First-principles data

[GAM] Tl2MgBaCl6 (R-3), using the SrMgTl2Cl6 cell parameters: lowest Γ-point phonon frequency excluding acoustic modes (imaginary reported as negative) = 19.34 1/cm, relative permittivity ε_r (electronic contribution, averaged over directions) = 3.195, zero-frequency electronic refractive index (directional average) = 1.787, n_e − n_o = -0.045
[PET-OMat-S (machine-learned potential)] SnGe4 (Imma), under biaxial strain of -1.2% in the (100) plane: lowest Γ-point phonon frequency excluding acoustic modes (imaginary reported as negative) = 45.12 1/cm
[PBEsol] Cu3Au-type Mn3Ge: lowest Γ-point phonon frequency excluding acoustic modes (imaginary reported as negative) = 184.0 1/cm
[PBEsol] MgCdSTe (Pmm2), under biaxial strain of -1.5% in the (100) plane: lowest Γ-point phonon frequency excluding acoustic modes (imaginary reported as negative) = 48.88 1/cm
[PBEsol] GaKO2 (I-42d): lowest Γ-point phonon frequency excluding acoustic modes (imaginary reported as negative) = 99.63 1/cm, relative permittivity ε_r (electronic contribution, averaged over directions) = 3.184, zero-frequency electronic refractive index (directional average) = 1.784, n_e − n_o = -0.024
[r2SCAN] NbScO4 (C2/c): lowest Γ-point phonon frequency excluding acoustic modes (imaginary reported as negative) = 121.8 1/cm, relative permittivity ε_r (electronic contribution, averaged over directions) = 5.158, zero-frequency electronic refractive index (directional average) = 2.271
[r2SCAN] Al3In2As3P2 (R3m), under biaxial strain of -0.5% in the (0001) plane: lowest Γ-point phonon frequency excluding acoustic modes (imaginary reported as negative) = 43.20 1/cm, relative permittivity ε_r (electronic contribution, averaged over directions) = 8.753, zero-frequency electronic refractive index (directional average) = 2.959
[r2SCAN] Cu2GeSeTe2 (Cmc21): lowest Γ-point phonon frequency excluding acoustic modes (imaginary reported as negative) = 38.91 1/cm, lattice thermal conductivity (κ_xx + κ_yy + κ_zz)/3 at 300 K = 5.398 W/m·K, orientation-averaged phonon thermal conductivity at 300 K for isotopically pure material = 5.490 W/m·K
[HSE06] WNb2Si6 (C222): lowest Γ-point phonon frequency excluding acoustic modes (imaginary reported as negative) = 156.8 1/cm
[PET-MAD-S 1.6 (machine-learned potential)] InB4N3P2 (Imm2): lowest Γ-point phonon frequency excluding acoustic modes (imaginary reported as negative) = -184.1 1/cm
[HSE06] HgCd3STe3 (Pm), at p = 3 GPa: lowest Γ-point phonon frequency excluding acoustic modes (imaginary reported as negative) = 16.73 1/cm
[PBEsol] ZrTi4C5 (I4/m): lowest Γ-point phonon frequency excluding acoustic modes (imaginary reported as negative) = 266.9 1/cm, phonon-limited basal-plane resistivity at 300 K = 16.06 μΩ cm, phonon resistivity ρ_ph parallel to c at T = 300 K = 16.36 μΩ cm, electron-phonon coupling constant λ = 0.211, 300 K electron mean free path = 18.52 nm
[MACE-MPA-0 (machine-learned potential)] NiFe2Pt (R-3m): lowest Γ-point phonon frequency excluding acoustic modes (imaginary reported as negative) = 64.12 1/cm
[r2SCAN] K4IBrCl2F4 (Amm2), -4.5% biaxial strain in the (001) plane: lowest Γ-point phonon frequency excluding acoustic modes (imaginary reported as negative) = 46.13 1/cm, relative permittivity ε_r (electronic contribution, averaged over directions) = 2.507, zero-frequency electronic refractive index (directional average) = 1.583
[r2SCAN] MoP2 (C2/m), under biaxial strain of +3% in the (001) plane: lowest Γ-point phonon frequency excluding acoustic modes (imaginary reported as negative) = 170.6 1/cm
[PET-OMAD-S (machine-learned potential)] RhPdCuAl (F-43m), +3% biaxial strain in the (111) plane, other dimensions held: lowest Γ-point phonon frequency excluding acoustic modes (imaginary reported as negative) = 143.3 1/cm